Calculated properties

At the HSE06 hybrid DFT level, Ge$_{3}$N$_{4}$ in I-43d shows a calculated minimum direct energy gap of 3.46 eV and a calculated band gap in the presence of spin-orbit coupling of 3.42 eV.
At the r²SCAN+rVV10 level, ordered Ba$_{0.5}$Ca$_{0.5}$S in R-3m shows a vibrational contribution to the free energy at 50 K of 30 meV atom⁻¹, a vibrational contribution to the free energy at 100 K of 26 meV atom⁻¹, a vibrational contribution to the free energy at 200 K of 8 meV atom⁻¹, a vibrational contribution to the free energy at 298 K of -22 meV atom⁻¹, a vibrational contribution to the free energy at 600 K of -156 meV atom⁻¹ and a vibrational contribution to the free energy at 1000 K of -394 meV atom⁻¹.
At the r2SCAN meta-GGA level, Mo2OsB2 in P4/mbm shows a bulk elastic modulus of 343 GPa.
At the r2SCAN meta-GGA level, D8m Mo$_{5}$Si$_{3}$ shows a superconducting pairing gap of 0.20 meV, a relative spread of the superconducting gap of 40 %, a λ$_{L}$ of 70 nm, a coherence length in the superconducting state of 260 nm, an electronic heat capacity coefficient renormalised by electron-phonon coupling of 13 mJ/(K² mol of formula units) and a total DOS at the Fermi level (both spins) of 0.48 per eV per atom.
According to r2SCAN meta-GGA, Ta$_{6}$RuRh$_{5}$ in Immm has a Ta 5d PDOS at E$_{F}$ (states/eV/Ta atom) of 0.92, a Ru 4d PDOS at E$_{F}$ (states/eV/Ru atom) of 0.47 and a Rh 4d PDOS at E$_{F}$ (states/eV/Rh atom) of 0.42.
According to DFT (PBEsol), AgZnInSe$_{3}$ in Cm (remark: without LO-TO splitting) has a highest phonon wavenumber at q = 0 (without LO–TO splitting) of 227 cm^-1.
According to r²SCAN+rVV10, Pr$_{2}$(C$_{2}$O$_{4}$)$_{3}$·6H$_{2}$O in P-1 has an elastic shear modulus of 13.5 GPa, an E-modulus of 35.6 GPa, a Poisson's ratio ν of 0.32, a mass density of 2.81 g/cc, a bulk modulus under hydrostatic loading of 26.2 GPa and an elastic anisotropy (universal index) of 4.8.
At the HSE06 hybrid DFT level, MgS in R3m shows a calculated minimum direct energy gap of 4.52 eV and a calculated band gap in the presence of spin-orbit coupling of 4.50 eV.
At the r2SCAN meta-GGA level, Ca4NiGa3 in Pmm2 shows an Im ε$_{inter}$ at ħω = 0.5 eV of 45, an Im ε$_{inter}$ at ħω = 0.75 eV of 39, an Im ε$_{inter}$ at ħω = 1 eV of 29, an Im ε$_{inter}$ at ħω = 1.25 eV of 20, an Im ε$_{inter}$ at ħω = 1.5 eV of 18 and an Im ε$_{inter}$ at ħω = 2 eV of 12.
At the r²SCAN+SOC level, CuIn3As2S2 in P-4m2 shows a calculated band gap of 0.00 eV.
According to r²SCAN+rVV10, Ag4CoS3 in Pc has an average volume per atom of 17.8 Å^3/atom.
At the r2SCAN meta-GGA level, Tm2Ni21B6 in Fm-3m shows an Im ε$_{inter}$ at ħω = 3 eV of 12 and an Im ε$_{inter}$ at ħω = 5 eV of 6.5.
According to r2SCAN meta-GGA, Sr$_{2}$RhZrO$_{6}$ in P-1 has a Sr 4d PDOS at E$_{F}$ (states/eV/Sr atom) of 0.048, a Rh 4d PDOS at E$_{F}$ (states/eV/Rh atom) of 2.07, a Zr 4d PDOS at E$_{F}$ (states/eV/Zr atom) of 0.029 and an O 2p PDOS at E$_{F}$ (states/eV/O atom) of 0.25.
According to r²SCAN+U, NaAgPuBr$_{6}$ in P-31c has a hull distance of 17 meV atom⁻¹ and a mass density of 5.05 g/cc.
According to HSE06 hybrid DFT, ordered In$_{0.4}$Al$_{0.6}$As$_{0.4}$Sb$_{0.6}$ in R3m has a heat of formation of -0.33 eV per atom.
At the HSE06 hybrid DFT level, Na$_{2}$ZnSiO$_{4}$ in Pc shows a calculated minimum direct energy gap of 5.30 eV and a calculated band gap in the presence of spin-orbit coupling of 5.11 eV.